According to rev-vdW-DF2, Rb2Cu2GeS4 (C222) has a unit cell volume (Z = 2) of 442.1 Å³. At the optB88-vdW level, SrMgAg2Ga2 (P-3m1) shows a unit cell volume of 132.4 Å³ and a number of formula units Z of 1.